Simulation summary

[SevenNet-l3i5 (machine-learned potential)] SiGeS2 (C2) (remark: doubtful: it includes the strain energy of another functional's geometry): mixing energy relative to SiS and GeS in the Imma structure = 13.21 meV/atom